Computed values

hexagonal Er-Mn-Bi compound Er6MnBi2 [P-62m, hexagonal] was studied in r2SCAN+rVV10, where its site moments without 4f moments (Mn) equals -3.61 μB.

rhombohedral cesium terbium plutonium sulfide (Cs3Tb3PuS8) [R-3m, rhombohedral] was studied in r2SCAN+rVV10, where its site moments without 4f moments (Pu) equals 4.00 μB.

Within r2SCAN, HoNi4Au [F-43m] is found to have a site moments without 4f moments (Ho) of -0.06 μB and a site moments without 4f moments (Ni) of 0.41 μB.

Within r2SCAN+rVV10, anti-Th3P4-type Pr4Bi3 is found to have a site moments without 4f moments (Pr) of 0.27 μB and a site moments without 4f moments (Bi) of -0.03 μB.